monoclinic C12H12N4S2 in No. 14 / r2SCAN+rVV10 / ΔE_hull 248 meV atom⁻¹ / E_coh 4.83 eV per atom / volumetric mass density 1.50 g cm⁻³
double perovskite Ca2InTaO6 / r²SCAN / ΔE_hull 0.0 meV atom⁻¹ / E_coh 6.14 eV per atom / volumetric mass density 6.28 g cm⁻³ / SOC-corrected formation energy -2.979 eV per atom
orthorhombic ordered Sr0.75Ca0.25Se in No. 65 / r2SCAN+rVV10 / ΔE_hull 12 meV atom⁻¹ / E_coh 4.72 eV per atom / volumetric mass density 4.39 g cm⁻³
orthorhombic YCuSnTe2Se in No. 63 / r2SCAN+rVV10 / ΔE_hull 91 meV atom⁻¹ / E_coh 4.14 eV per atom / volumetric mass density 6.42 g cm⁻³ / SOC-corrected formation energy -0.856 eV per atom